DFT results

La9In3C2 in P-3m1
functional: r²SCAN
average atomic basin volume of lanthanum from Bader analysis: 27.6 Å3
average atomic basin volume of indium from Bader analysis: 46.2 Å3
average atomic basin volume of carbon from Bader analysis: 16.7 Å3

SrTeSe2 in Pm
functional: HSE06
computed electronic band gap: 1.42 eV

Na2PbCuF6 in P2_1/c
functional: r2SCAN+U
electron occupation of the 6s subshell per lead atom: 1.9
occupied Pb 6s band center relative to the valence band maximum: -4.90 eV
electron occupation of the 6p subshell per lead atom: 0.7
occupied Pb 6p band center relative to the valence band maximum: -3.62 eV
electron occupation of the 3d subshell per copper atom: 9.1
occupied Cu 3d band center relative to the valence band maximum: -3.21 eV

HgZn4Se5(10-3) surface in C2
functional: r2SCAN+rVV10
surface energy: 0.50 J m-2

amorphous B65Na35 oxide
functional: r2SCAN+rVV10
remark: a learned potential made the glass
harmonic specific heat at 500 K: 1.22 J/g·K
harmonic specific heat at 600 K: 1.30 J/g·K

C12H10Br2FeN2O6 in P2_1/c
functional: r2SCAN+rVV10
K0: 26 GPa

thortveitite-type In2Ge2O7 in C2/m, electrons
functional: HSE06 with spin–orbit coupling
thermopower at 600 K for a doping level of 1e+18 cm⁻³: -420 μV K⁻¹
thermopower at 600 K for a doping level of 1e+19 cm⁻³: -229 μV K⁻¹
thermopower at 600 K for a doping level of 1e+20 cm⁻³: -78 μV K⁻¹

Li4YNp3Se8 in R-3m
functional: r2SCAN shifted to the HSE06 gap
computed absorption edge offset above Eg: 0.04 eV
threshold energy for direct absorption of 10 per micrometer: 1.96 eV
optical absorption coefficient for vertical transitions at a wavelength of 589 nm: 15 per μm
photovoltaic efficiency limit of a 0.5 μm film from direct optical transitions: 31.1 %

CsMg4SbAs2 in P4/mmm
functional: r2SCAN+rVV10
formation energy: -0.74 eV per atom

C10H20N4O3 in P-1
functional: r2SCAN+rVV10 shifted to the HSE06 gap
threshold energy for direct absorption of 1 per micrometer: 5.72 eV
computed absorption edge offset above Eg: 0.25 eV
threshold energy for direct absorption of 10 per micrometer: 6.07 eV
optical absorption coefficient for vertical transitions at a wavelength of 589 nm: 0.00 per μm
photovoltaic efficiency limit of a 0.5 μm film from direct optical transitions: 0.0 %

ScHf4N5 in R-3m
functional: r2SCAN+rVV10
V/N: 11.5 Å^3/atom

Ba3SrPt2 in C2/m
functional: r2SCAN+rVV10
bare plasma frequency ωpl: 2.19 eV
root-mean-square Fermi velocity: 4.32 ×10⁵ m/s
ρλ: 46.1 ×10⁻¹⁶ Ω m²
minimum plasma frequency: 2.00 eV
Drude plasma energy (maximum over directions): 2.29 eV
resistivity scaling figure of merit ρλ for the best axis: 41.5 ×10⁻¹⁶ Ω m²